Simulation summary

## Sc2RuCu2 (space group I4/mmm)
DFT-r2SCAN results
colour CIELAB (L*): 76
colour CIELAB (a*): -3
colour CIELAB (b*): 7
colour CIELAB (C*): 8

## WCr4Ir (space group F-43m)
DFT-r2SCAN results
colour CIELAB (L*): 86
colour CIELAB (a*): -1
colour CIELAB (b*): 6
colour CIELAB (C*): 6

## CaRu2Ga3 (space group Cmcm)
DFT-r2SCAN results
colour CIELAB (L*): 76
colour CIELAB (a*): 3
colour CIELAB (b*): 15
colour CIELAB (C*): 15

## SrCrCuAs2 (space group I-4m2)
DFT-r2SCAN results
colour CIELAB (L*): 63
colour CIELAB (a*): 0.00
colour CIELAB (b*): -4
colour CIELAB (C*): 4

## SrPt2CuSi2 (space group P-3m1)
DFT-r2SCAN results
colour CIELAB (L*): 83
colour CIELAB (a*): -7
colour CIELAB (b*): 20
colour CIELAB (C*): 21

## WPd6Cu (space group P4/mmm)
DFT-r2SCAN results
colour CIELAB (L*): 87
colour CIELAB (a*): 0.00
colour CIELAB (b*): 2
colour CIELAB (C*): 2

## Lu2RhIr (space group Fm-3m)
DFT-r2SCAN results
colour CIELAB (L*): 81
colour CIELAB (a*): -2
colour CIELAB (b*): 34
colour CIELAB (C*): 34

## PtCuZn2 (space group P4/mmm)
DFT-r2SCAN results
colour CIELAB (L*): 82
colour CIELAB (a*): 11
colour CIELAB (b*): 17
colour CIELAB (C*): 20

## Y6Mg23Rh (space group Fm-3m)
DFT-r2SCAN results
colour CIELAB (L*): 87
colour CIELAB (a*): 0.00
colour CIELAB (b*): 0.00
colour CIELAB (C*): 1

## LaMnRuSi2 (space group I-4m2)
DFT-r2SCAN results
colour CIELAB (L*): 75
colour CIELAB (a*): 2
colour CIELAB (b*): 3
colour CIELAB (C*): 4

## MnPd2Cu (space group P4/mmm)
DFT-r2SCAN results
colour CIELAB (L*): 82
colour CIELAB (a*): 0.00
colour CIELAB (b*): -1
colour CIELAB (C*): 1

## Ir4ZnAl3 (space group R-3m)
DFT-r2SCAN results
colour CIELAB (L*): 73
colour CIELAB (a*): 1
colour CIELAB (b*): 4
colour CIELAB (C*): 4